Calculated properties

According to G0W0@HSE06 with spin-orbit coupling, rhombohedral germanium selenide (R-3m) has an inversion energy by G0W0 (negative if inverted) of 0.53 eV, a margin of the class by G0W0 of 0.53 eV and a lasting inversion energy by G0W0 of 0.53 eV.